formula; space group; method; result
thallium pentaphosphide; Pmc2_1; r²SCAN+SOC; "spin splitting of the valence band 4 meV; CB spin splitting 38 meV; conduction-band spin-splitting coefficient α 0.55 eV Å"
Cs1 Mg3 P3 Zn1; Pmm2; r²SCAN+SOC; "spin splitting of the valence band 12 meV; spin-splitting parameter α of the valence band 0.42 eV Å; CB spin splitting 0.00 meV"
Ba1 O3 Sr1 Zn1; Cmcm; r²SCAN+SOC; "spin splitting of the valence band 0.00 meV; spin-splitting parameter α of the valence band 0.00 eV Å; CB spin splitting 0.00 meV; conduction-band spin-splitting coefficient α 0.00 eV Å"
F6 Na1 Sr1 Tl1; P-31c; r²SCAN+SOC; "spin splitting of the valence band 0.00 meV; spin-splitting parameter α of the valence band 0.00 eV Å; CB spin splitting 0.00 meV; conduction-band spin-splitting coefficient α 0.00 eV Å"